DFT results

[r2SCAN meta-GGA] Ba3PdZn [P2_1/m]: elastic constant (C46) = 2.3 GPa
[r2SCAN meta-GGA] HfNi15Sn4 [P4/mmm]: mean Bader charge (Hf) = 1.59 e, mean Bader charge (Ni) = -0.26 e, mean Bader charge (Sn) = 0.57 e
[r2SCAN+rVV10 with HSE06 band edges] tetragonal Ca3BN3(110) contacted by hexagonal Ti(10-10) (remark: this method failed a lab check: a barrier's change between two metals on one substrate): electron barrier = 0.0531 eV, hole barrier = 1.24 eV
[r2SCAN meta-GGA] AgCu2GeSe4 [I-42m]: interband ε2 (0.5 eV) = 20, interband ε2 (0.75 eV) = 9.2, interband ε2 (1 eV) = 5.1, interband ε2 (1.25 eV) = 2.7, interband ε2 (1.5 eV) = 1.2, interband ε2 (2 eV) = 4.8
[DFT (PBEsol)] (10-10) Nb5Si3B surface [P6_3/mcm]: work function = 4.67 eV
[r2SCAN meta-GGA] LaIrGeSi [Cmcm]: electrons per atom (filled shells, La 5d) = 2.2, band centre from the Fermi level (filled shells, La 5d) = -2.69 eV, electrons per atom (filled shells, La 4f) = 0.2, band centre from the Fermi level (filled shells, La 4f) = -1.87 eV, electrons per atom (filled shells, Ir 5d) = 8.1, band centre from the Fermi level (filled shells, Ir 5d) = -3.10 eV
[r2SCAN+U] Pr3MoO7 [P212121]: distance to the next valence band of its spin = 0.00 eV
[r2SCAN+U] Na2PuBr6 [Pnnm]: field gradient Vzz (Na) = -0.186 ×10²¹ V/m², field gradient's asymmetry (Na) = 0.17, quadrupole coupling size (Na) = 0.468 MHz, highest NQR line (Na) = 0.235 MHz